Simulation summary

Fe-Co compound Fe3Co4 (I4/mmm), (110) facet
functional: RPBE
remark: on (110), next to Co and Fe
activation barrier E_a for dissociating gaseous CO on the surface, calculated with the RPBE functional: 0.40 eV
RPBE activation energy for CO* dissociation: 1.67 eV
RPBE transition-state energy for CO dissociation: 0.40 eV
final-state energy E_FS for CO dissociation (adjacent fragments, RPBE): -1.37 eV